Crystal	Space group	Functional	Cohesive energy by diffusion Monte Carlo [eV per atom]
Rb7O3F	Cmcm	diffusion Monte Carlo on cohesion (with LDA's fixed nodes)	2.74
sodalite-type Sr$_{4}$Al$_{6}$O$_{12}$Te	-	diffusion Monte Carlo on cohesion (with LDA's fixed nodes)	6.03